Calculations on L21 Co2MnSi with HSE06+D3 yield a spin moment of Co of 1.10 μB and a spin moment of Mn of 3.33 μB. In the lab, it shows an ordered moment of 0.75 μB (Heusler, for Co) and an ordered moment of 3.57 μB (Heusler, for Mn).